Calculated properties

Hf<sub>4</sub>CN<sub>3</sub> in R-3m, compare: mixture by LDA against the same mixture relaxed again => energy in LDA above the mixture of its competing phases 13 meV per atom